Computed values

compound  symmetry  functional  remark  bulk-to-shear modulus ratio  longitudinal acoustic velocity [km/s]  S-wave velocity V_S [km/s]  average sound velocity [km/s]  Debye temperature θ_D [K]  theoretical minimum κ_L [W/m·K]
stannite Cu2HgGeS4  I-42m, #121  DFT (r2SCAN)  -  2.64  4.57  2.30  2.58  283  0.69
Sr3(BO3)2  Pnnm  DFT (r2SCAN)  -  2.48  5.75  2.95  3.30  403  1.1
silver magnesium chromium oxide (Ag2MgCr2O8)  Amm2, #38  DFT (r2SCAN)  -  4.44  4.38  1.82  2.06  256  0.78
palladium aluminum silicide (Pd8Al2Si)  C2/m, #12  DFT (r2SCAN)  metallic, and in good metals electrons carry most of the heat  3.82  4.81  2.12  2.39  290  0.84
LaPSe4  P21/m, #11  r2SCAN+rVV10  -  2.70  2.65  1.32  1.48  144  0.31
strontium chromium manganese phosphide (SrCrMnP2)  I-4m2, #119  DFT (r2SCAN)  metallic, and in good metals electrons carry most of the heat  1.66  4.90  2.83  3.15  349  0.82
CaLaPt10 intermetallic  Pmmm, #47  DFT (r2SCAN)  metallic, and in good metals electrons carry most of the heat  2.46  4.28  2.20  2.46  277  0.69
Ti2Rh4Zn3 intermetallic  P-3m1, #164  DFT (r2SCAN)  metallic, and in good metals electrons carry most of the heat  3.28  5.34  2.49  2.80  347  0.99